Computed values

| Compound | Symmetry | Method | Remark | Result |
|---|---|---|---|---|
| CuInSiS4 | I-4 | MACE-MPA-0 (machine-learned potential) | - | softest optical mode frequency at q = 0 (negative if unstable) 80.37 cm-1 |
| amorphous B57Si23Al20 oxide | - | r²SCAN with HSE06's shift | a learned potential made the glass | calculated Tauc bandgap E<sub>g</sub> 7.480 eV; index of refraction (n) for 633 nm light 1.505 |